DFT results

Compound & Space group & Theory & Result \\
\hline
hexagonal GdAgGe & P$\bar{6}$2m & r2SCAN meta-GGA & plasma energy 1.06 eV; v$_F$,rms 3.48 ×10⁵ m/s; λ × ρ$_0$ 167 ×10⁻¹⁶ Ω m²; minimum plasma frequency 0.69 eV; largest principal value of ω$_p$ 1.55 eV; product of resistivity and electron mean free path along the most favourable axis 86.1 ×10⁻¹⁶ Ω m² \\
monoclinic La$_6$AgZn$_3$ & P2$_1$/m & r2SCAN meta-GGA & plasma energy 1.76 eV; v$_F$,rms 1.91 ×10⁵ m/s; λ × ρ$_0$ 33.5 ×10⁻¹⁶ Ω m²; minimum plasma frequency 1.59 eV; largest principal value of ω$_p$ 1.97 eV; product of resistivity and electron mean free path along the most favourable axis 28.3 ×10⁻¹⁶ Ω m² \\
rhombohedral Cu$_4$Ga$_3$ & R$\bar{3}$ & r2SCAN meta-GGA & plasma energy 6.58 eV; v$_F$,rms 9.15 ×10⁵ m/s; λ × ρ$_0$ 11.3 ×10⁻¹⁶ Ω m²; minimum plasma frequency 6.48 eV; largest principal value of ω$_p$ 6.77 eV; product of resistivity and electron mean free path along the most favourable axis 10.3 ×10⁻¹⁶ Ω m² \\
orthorhombic TiMo$_2$Si$_6$ & C222 & r2SCAN meta-GGA & plasma energy 2.09 eV; v$_F$,rms 2.58 ×10⁵ m/s; λ × ρ$_0$ 33.9 ×10⁻¹⁶ Ω m²; minimum plasma frequency 1.73 eV; largest principal value of ω$_p$ 2.48 eV; product of resistivity and electron mean free path along the most favourable axis 28.6 ×10⁻¹⁶ Ω m² \\
NdHg & Pm-3m & r2SCAN meta-GGA & plasma energy 4.66 eV; v$_F$,rms 4.44 ×10⁵ m/s; λ × ρ$_0$ 12.6 ×10⁻¹⁶ Ω m²; transport spin polarisation -19 % \\
orthorhombic Li$_5$Au$_6$Sn & Immm & r2SCAN meta-GGA & plasma energy 5.51 eV; v$_F$,rms 9.37 ×10⁵ m/s; λ × ρ$_0$ 15.7 ×10⁻¹⁶ Ω m²; minimum plasma frequency 4.80 eV; largest principal value of ω$_p$ 6.01 eV; product of resistivity and electron mean free path along the most favourable axis 13.6 ×10⁻¹⁶ Ω m² \\
rhombohedral CoMnCr$_2$Se$_6$ & R3 & r2SCAN meta-GGA & plasma energy 1.49 eV; v$_F$,rms 2.22 ×10⁵ m/s; λ × ρ$_0$ 53.1 ×10⁻¹⁶ Ω m²; minimum plasma frequency 1.34 eV; largest principal value of ω$_p$ 1.75 eV; product of resistivity and electron mean free path along the most favourable axis 40.9 ×10⁻¹⁶ Ω m² \\
tetragonal Sc$_2$InSb & I$\bar{4}$m2 & r2SCAN meta-GGA & plasma energy 3.26 eV; v$_F$,rms 4.53 ×10⁵ m/s; λ × ρ$_0$ 22.1 ×10⁻¹⁶ Ω m²; minimum plasma frequency 2.66 eV; largest principal value of ω$_p$ 3.52 eV; product of resistivity and electron mean free path along the most favourable axis 19.0 ×10⁻¹⁶ Ω m² \\
BaAgTe2Se4 & I-42m & r²SCAN+rVV10 & plasma energy 4.05 eV; v$_F$,rms 6.40 ×10⁵ m/s; λ × ρ$_0$ 21.0 ×10⁻¹⁶ Ω m²; minimum plasma frequency 2.01 eV; largest principal value of ω$_p$ 4.75 eV; product of resistivity and electron mean free path along the most favourable axis 15.8 ×10⁻¹⁶ Ω m² \\
tetragonal CaMn$_4$Ge$_6$ & I$\bar{4}$2m & r2SCAN meta-GGA & plasma energy 1.19 eV; v$_F$,rms 1.76 ×10⁵ m/s; λ × ρ$_0$ 67.5 ×10⁻¹⁶ Ω m²; minimum plasma frequency 1.17 eV; largest principal value of ω$_p$ 1.22 eV; product of resistivity and electron mean free path along the most favourable axis 64.6 ×10⁻¹⁶ Ω m² \\
monoclinic Sr$_3$In$_2$Al$_2$ & C2/m & r2SCAN meta-GGA & plasma energy 2.77 eV; v$_F$,rms 4.85 ×10⁵ m/s; λ × ρ$_0$ 32.9 ×10⁻¹⁶ Ω m²; minimum plasma frequency 1.39 eV; largest principal value of ω$_p$ 4.15 eV; product of resistivity and electron mean free path along the most favourable axis 15.6 ×10⁻¹⁶ Ω m² \\
triclinic FeCo$_7$Ir$_2$ & P$\bar{1}$ & r2SCAN meta-GGA & plasma energy 4.51 eV; v$_F$,rms 3.79 ×10⁵ m/s; λ × ρ$_0$ 11.2 ×10⁻¹⁶ Ω m²; minimum plasma frequency 3.97 eV; largest principal value of ω$_p$ 5.20 eV; product of resistivity and electron mean free path along the most favourable axis 9.31 ×10⁻¹⁶ Ω m² \\
Ba2Cu3Zn & Fmmm & r2SCAN meta-GGA & plasma energy 4.02 eV; v$_F$,rms 4.91 ×10⁵ m/s; λ × ρ$_0$ 16.6 ×10⁻¹⁶ Ω m²; minimum plasma frequency 3.19 eV; largest principal value of ω$_p$ 4.43 eV; product of resistivity and electron mean free path along the most favourable axis 14.7 ×10⁻¹⁶ Ω m² \\
YPdAgIn & F-43m & r2SCAN meta-GGA & plasma energy 5.32 eV; v$_F$,rms 6.42 ×10⁵ m/s; λ × ρ$_0$ 11.8 ×10⁻¹⁶ Ω m² \\
tetragonal Co$_5$Al$_2$SiB$_2$ & P4/mbm & r2SCAN meta-GGA & plasma energy 3.08 eV; v$_F$,rms 3.47 ×10⁵ m/s; λ × ρ$_0$ 19.4 ×10⁻¹⁶ Ω m²; minimum plasma frequency 2.26 eV; largest principal value of ω$_p$ 4.27 eV; product of resistivity and electron mean free path along the most favourable axis 11.1 ×10⁻¹⁶ Ω m² \\
Ca2Ir4SnGe3 & P-4m2 & r2SCAN meta-GGA & plasma energy 3.70 eV; v$_F$,rms 5.01 ×10⁵ m/s; λ × ρ$_0$ 19.2 ×10⁻¹⁶ Ω m²; minimum plasma frequency 2.13 eV; largest principal value of ω$_p$ 4.27 eV; product of resistivity and electron mean free path along the most favourable axis 14.6 ×10⁻¹⁶ Ω m² \\